{"compound": "Mg(OH)F", "space_group": "No. 62", "method": "r2SCAN+rVV10", "theoretical band gap Eg [eV]": 5.7}
{"compound": "SrBiF5", "space_group": "No. 15", "method": "r2SCAN", "magnitude of CQ(Bi) [MHz]": 87.2, "max. NQR freq. (Bi) [MHz]": 14.5}
{"compound": "Y3Ru2Cd", "space_group": "No. 123", "method": "r2SCAN", "ρc (phonon-limited, 300 K) [μΩ cm]": 17.22, "electron mean free path at 300 K [nm]": 9.285}
{"compound": "Ti8GeSb2", "space_group": "No. 12", "method": "r2SCAN", "theoretical electronic band gap Eg with SOC included [eV]": 0.00}
{"compound": "Te2SO7", "space_group": "No. 31", "system": "neutral sulfur monovacancy, S-rich growth conditions", "method": "r2SCAN+rVV10", "formation energy E_f [eV]": 7.9}
{"compound": "ThMoB4", "space_group": "No. 65", "method": "r2SCAN", "μ_Mo [μB]": 0.21}
{"compound": "KCaZnF6", "space_group": "No. 74", "method": "r2SCAN", "formation energy [eV/atom]": -3.0}
{"compound": "SnZnSeTe", "system": "neutral Sn-on-Zn antisite in a sheet, 36-atom cell, from the pure elements", "method": "SOGGA", "remark": "doubtful: it includes the strain energy of another functional's geometry", "formation energy E_f [eV]": 0.9}